Simulation summary

Within GGA-PBEsol, Y2TaNbO8 [P2] is found to have a static dielectric constant of 17.